At the r2SCAN + SOC level, holes in CsSbClF3 (space group I-42m) shows a Seebeck coefficient at 600 K (doping 1e+18 per cm³) of 679 μV/K, a Seebeck coefficient at 600 K (doping 1e+19 per cm³) of 481 μV/K, a Seebeck coefficient at 600 K (doping 1e+20 per cm³) of 281 μV/K and a Seebeck coefficient at 600 K (doping 1e+21 per cm³) of 73 μV/K.
According to r2SCAN+U, monoclinic Mn₃CrP₄O₁₆ (space group Pm) has a mean electron mass of 2.50 electron masses.
According to r2SCAN meta-GGA, the Nb 3d core level of TiNb3N4 (space group Pm-3m) (reference: niobium, in space group 229) has a binding energy from the Fermi level of 204.27 eV, a binding energy shift of 1.97 eV, an initial state part of the shift of 2.22 eV and a screening part of the shift of -0.25 eV.
According to r2SCAN meta-GGA, Ag4Cu8WP3S16 (space group Cm) (remark: the magnetic order is undecided) has a net moment of 0.03 μB per atom.